Calculated properties

tantalum tungsten nitride (Ta₄WN₅) (P6̄m2) by OFR2 → conventional cell volume (Z = 1) 106.4 Å³